Calculated properties

| crystal | space group | functional | conventional cell volume [Å³] | number of formula units Z | volume per atom [Å³] |
|---|---|---|---|---|---|
| tetragonal TiMoIr6 | No. 123 | r2SCAN | 114.7 | 1 | 14.34 |
| InGaAsP | P1 | HSE06 | 611.4 | 6 | 25.47 |